Simulation summary

Q: What does DFT-r2SCAN give for AlGe (space group Imm2)?
A: The λ at the reflectance dip is 550 nm and the dip reflectance is 42 %.